r²SCAN+rVV10 run on hexagonal LaCu2(0001)/hexagonal Al5C3N(0001) finished: minimum atom–atom distance between film and substrate = 2.10 Å, interface dipole Δ = 0.963 eV
GW (G0W0 from r²SCAN) run on tetragonal Zn2GeSiAs4 (No. 82) finished: theoretical Eg^dir = 1.56 eV, quasi-particle pole strength at the valence band top = 0.77, QP renormalization factor Z_CBM = 0.77, theoretical E_gap with SO coupling = 1.43 eV, theoretical min. direct gap (incl. SOC) = 1.49 eV
HSE06 run on tetragonal ordered PbSe0.5Te0.5 (No. 129), +2.4% (001) biaxial strain finished: a-axis length = 4.604 Å, length of lattice vector c = 12.66 Å, crystallographic density Dx = 7.688 g/cm3, mean nearest-neighbor separation = 3.100 Å, min. Te–1NN distance = 3.241 Å, longest Te bond length in the first coordination shell = 3.299 Å
r2SCAN run on tetragonal MgHf4Co5 (No. 123) finished: crystallographic density Dx = 11.45 g/cm3, mean nearest-neighbor separation = 2.653 Å, a-axis length = 3.115 Å, length of lattice vector c = 15.44 Å, mean bond length between the Hf site and its 8 nearest neighbours = 2.678 Å